According to the RPA on formation and cohesion (on r2SCAN's orbitals), AlAsO4 (I-4) (remark: from grey As) has a random-phase-approximation (RPA) formation energy of -2.27 eV per atom. In experiments on AlAsO4 (P3121), the formation enthalpy is -1431.1 kJ/mol, or -2.4721 eV/atom (298.15 K).